DFT results

Formula	Space group	Functional	Result
P3̄m1 Ag₂F(011̄1) covered by Fd3̄m SrPd₂(100)	-	r²SCAN+rVV10	work of separation (WoS) 1.83 J m⁻²; minimum interfacial distance 2.33 Å; ΔΦ (SrPd₂ relative to Ag₂F) -0.859 eV
CaMgPt₂O₆	R3	PBEsol	lowest zone-centre optic mode frequency (negative when imaginary) 170.6 cm^-1